{"compound": "BaGaAsF", "space_group": "P4/nmm", "method": "r2SCAN meta-GGA", "unit cell volume (8 atoms) [Å³]": 179.8, "volume per atom [Å³]": 22.47}
{"compound": "Na3LiO4", "space_group": "Amm2", "method": "HSE06 hybrid DFT", "unit cell volume [Å³]": 223.2, "number of formula units Z": 2}
{"compound": "fluorite-type AuGa2", "method": "CHGNet 0.3.0 (machine-learned potential)", "unit cell volume [Å³]": 239.5, "number of atoms in the cell": 12}
{"compound": "HgAs2", "space_group": "No. 164", "method": "r2SCAN+rVV10", "unit cell volume (3 atoms) [Å³]": 80.70}
{"compound": "wurtzite aluminum nitride", "method": "DFT (PBEsol)", "unit cell volume [Å³]": 41.81, "number of atoms in the cell": 4}
{"compound": "tetragonal Nb4N3", "method": "DFT (PBEsol)", "unit cell volume [Å³]": 163.0, "number of formula units Z": 2, "volume per atom [Å³]": 11.64}
{"compound": "Hf2TiC3", "space_group": "Pnma", "method": "r2SCAN meta-GGA", "unit cell volume (Z = 4) [Å³]": 282.5, "volume per atom [Å³]": 11.77}
{"compound": "Y3Zn2Ga", "space_group": "No. 12", "method": "SevenNet-l3i5 (machine-learned potential)", "unit cell volume [Å³]": 275.8, "number of atoms in the cell": 12}
{"compound": "CoOs3Ga", "space_group": "Cm", "method": "optPBE-vdW", "unit cell volume [Å³]": 138.1, "number of atoms in the cell": 10, "volume per atom [Å³]": 13.81}
{"compound": "anorpiment (arsenic(III) sulfide)", "method": "r2SCAN+rVV10", "unit cell volume [Å³]": 492.6, "number of atoms in the cell": 20, "volume per atom [Å³]": 24.63}
{"compound": "W6Ta", "space_group": "No. 2", "method": "PET-OMat-S (machine-learned potential)", "unit cell volume [Å³]": 114.8, "number of atoms in the cell": 7}
{"compound": "D019 WIr3", "space_group": "P63/mmc", "method": "HISS", "unit cell volume (Z = 2) [Å³]": 112.6}
{"compound": "NaBeN", "space_group": "No. 64", "method": "PET-OMat-S (machine-learned potential)", "unit cell volume (24 atoms) [Å³]": 268.0}
{"compound": "C12H11BNF3", "space_group": "No. 1", "method": "r2SCAN+rVV10", "unit cell volume [Å³]": 276.6, "number of formula units Z": 1}
{"compound": "β-quartz germania", "space_group": "No. 180", "method": "DFT (PBE)", "unit cell volume (Z = 3) [Å³]": 151.5, "volume per atom [Å³]": 16.83}
{"compound": "Cu19O20", "space_group": "No. 2", "method": "r2SCAN+U+rVV10", "unit cell volume [Å³]": 406.8, "number of formula units Z": 1}